r2SCAN+rVV10 gives C22H20N6NiS4 (P-1, no. 2) a Ni 3d orbital occupancy per atom of 8.7, a band center ε_3d − E_VBM of occupied Ni states of -1.93 eV, a C 2p orbital occupancy per atom of 2.5, a band center ε_2p − E_VBM of occupied C states of -6.36 eV, a N 2p orbital occupancy per atom of 3.2 and a band center ε_2p − E_VBM of occupied N states of -5.37 eV.